Calculated properties

Crystal & Space group & Functional & Energy of formation [eV/atom] \\
\hline
Tl2(BH4)Cl & R3m & vdW-DF-cx & -0.28 \\